Calculated properties

Q: What does r²SCAN+rVV10 give for AgSO<sub>4</sub>·H<sub>2</sub>O (space group P-1)?
A: The computed minimum vertical gap between the valence and conduction bands is 0.79 eV.

Task: estimate the PET-OMat-S (machine-learned potential) result for HfNi<sub>6</sub>Ga (space group P4/mmm).
Answer: Voigt–Reuss–Hill shear modulus 85.17 GPa, modulus of elasticity (Hill average) 221.1 GPa, elastic stiffness c11 260.9 GPa, elastic stiffness c12 134.8 GPa, elastic stiffness c13 150.5 GPa and elastic stiffness c33 247.2 GPa